Calculated properties

Compound & Space group & Functional & Result \\
\hline
CaMg$_{4}$Ge$_{3}$ (calcium magnesium germanide) & P4/mmm, no. 123 & vdW-DF-C09 & cell volume (8 atoms) 176.1 Å³; volume per atom 22.01 Å³ \\
intermetallic Sc$_{4}$CuAg & F-43m, no. 216 & DFT (r2SCAN) & volume of the conventional unit cell (96 atoms) 1970 Å³ \\